First-principles data

Compound; Space group; Theory; Result
HfO2; P42/nmc; r2SCAN; "unit cell volume (6 atoms) 66.54 Å³; volume per atom 11.09 Å³"
Cd₃HgZn₂Se₆; P1, triclinic; r2SCAN; cell volume V (12 atoms) 320.9 Å³